Simulation summary

compound	symmetry	case	method	remark	result
chalcopyrite copper aluminum diselenide	-	V_Al, under the most favorable growth conditions for the defect	r2SCAN with HSE06 band edges	further charges may be stable	charge-state -2 formation energy (E_F at the VB maximum) 3.10 eV; charge-state -3 formation energy (E_F at the VB maximum) 4.88 eV
Au3SbS3	R3c	As_S, under the most favorable growth conditions for the defect	r2SCAN with HSE06 band edges	-	charge-state +1 formation energy (E_F at the VB maximum) 0.38 eV; charge-state 0 formation energy (E_F at the VB maximum) 0.87 eV; charge-state -1 formation energy (E_F at the VB maximum) 1.83 eV
ordered ZnSnAs1.5P0.5	C2	V_Sn, under the most favorable growth conditions for the defect	r2SCAN+rVV10 with HSE06 band edges	-	charge-state +2 formation energy (E_F at the VB maximum) 1.98 eV; charge-state +1 formation energy (E_F at the VB maximum) 2.04 eV; charge-state 0 formation energy (E_F at the VB maximum) 1.84 eV; charge-state -1 formation energy (E_F at the VB maximum) 3.23 eV; charge-state -2 formation energy (E_F at the VB maximum) 4.38 eV; charge-state -3 formation energy (E_F at the VB maximum) 5.40 eV
pyrochlore bismuth platinate	-	Bi_i, assuming phase equilibrium with the bulk decomposition products	r2SCAN with HSE06 band edges	further charges may be stable	charge-state +3 formation energy (E_F at the VB maximum) 3.40 eV; charge-state +2 formation energy (E_F at the VB maximum) 4.74 eV
zirconium(IV) nitride	Pnma	H_i, under the most favorable growth conditions for the defect	r2SCAN with HSE06 band edges	-	charge-state +1 formation energy (E_F at the VB maximum) -0.29 eV; charge-state -1 formation energy (E_F at the VB maximum) 3.28 eV
Ti3W(PO4)6	R3	O vacancy, site 9b at 0.02 0.82 0.05, in the growth that favours it most	r2SCAN with HSE06 band edges	further charges may be stable	charge-state +2 formation energy (E_F at the VB maximum) -3.33 eV; charge-state +1 formation energy (E_F at the VB maximum) -0.66 eV; charge-state 0 formation energy (E_F at the VB maximum) 2.40 eV
BaAsF7	P-1	Y_Ba, under the most favorable growth conditions for the defect	r2SCAN with HSE06 band edges	-	charge-state +1 formation energy (E_F at the VB maximum) -2.18 eV; charge-state 0 formation energy (E_F at the VB maximum) 2.34 eV; charge-state -1 formation energy (E_F at the VB maximum) 5.73 eV
scrutinyite-type tin dioxide	-	Al_Sn, under the most favorable growth conditions for the defect	r2SCAN with HSE06 band edges	further charges may be stable	charge-state 0 formation energy (E_F at the VB maximum) 2.07 eV; charge-state -1 formation energy (E_F at the VB maximum) 3.54 eV
rubidium cadmium chloride	Pnma	V_Rb, under the most favorable growth conditions for the defect	r2SCAN+rVV10 with HSE06 band edges	further charges may be stable	charge-state +1 formation energy (E_F at the VB maximum) 1.59 eV; charge-state 0 formation energy (E_F at the VB maximum) 1.55 eV; charge-state -1 formation energy (E_F at the VB maximum) 3.16 eV
Cu2HgSiTe2S2	C2	interstitial H, in the growth that favours it most	r2SCAN with HSE06 band edges	-	charge-state +1 formation energy (E_F at the VB maximum) 1.07 eV; charge-state -1 formation energy (E_F at the VB maximum) 2.78 eV
ordered Sr0.5Ca0.5CO3	Pmc21	Li_Sr, under the most favorable growth conditions for the defect	r2SCAN with HSE06 band edges	further charges may be stable	charge-state 0 formation energy (E_F at the VB maximum) 1.45 eV; charge-state -1 formation energy (E_F at the VB maximum) 3.35 eV
BaAgScSe3	P21/m	interstitial H, in the growth that favours it most	r2SCAN+rVV10 with HSE06 band edges	-	charge-state +1 formation energy (E_F at the VB maximum) 1.00 eV; charge-state 0 formation energy (E_F at the VB maximum) 2.03 eV; charge-state -1 formation energy (E_F at the VB maximum) 2.60 eV
Ag2CdSnSe2S2	Fmm2	S vacancy, in the growth that favours it most	r2SCAN+rVV10 with HSE06 band edges	further charges may be stable	charge-state +2 formation energy (E_F at the VB maximum) 1.43 eV; charge-state +1 formation energy (E_F at the VB maximum) 1.90 eV; charge-state 0 formation energy (E_F at the VB maximum) 1.68 eV
zinc-blende gallium antimonide	F-43m	Ga_i, under the most favorable growth conditions for the defect	r2SCAN+rVV10 with HSE06 band edges	-	charge-state +1 formation energy (E_F at the VB maximum) 1.32 eV; charge-state 0 formation energy (E_F at the VB maximum) 2.19 eV
sulvanite-type copper tantalum sulfide	P-43m	Cu_i, under the most favorable growth conditions for the defect	r2SCAN with HSE06 band edges	further charges may be stable	charge-state +1 formation energy (E_F at the VB maximum) -0.39 eV; charge-state 0 formation energy (E_F at the VB maximum) 1.74 eV
Y2O4	C2/m	N_O, Wyckoff position 4i (0.41, 0, 0.56), chemical potentials set by the decomposition products	r2SCAN with HSE06 band edges	-	charge-state +1 formation energy (E_F at the VB maximum) 2.18 eV; charge-state 0 formation energy (E_F at the VB maximum) 4.31 eV; charge-state -1 formation energy (E_F at the VB maximum) 6.98 eV